DFT results

At the r2SCAN+rVV10 level, C20H28Cu3N4O16 (P-1) shows an energy above the convex hull of 167 meV per atom, a cohesive energy (E_coh) of 4.74 eV per atom and a mass density of 1.95 g/cm3.

At the SevenNet-l3i5 (machine-learned potential) level, tetragonal PdAu6 (P4/mmm) shows a lowest zone-centre optic mode frequency (negative when imaginary) of 48.13 cm^-1.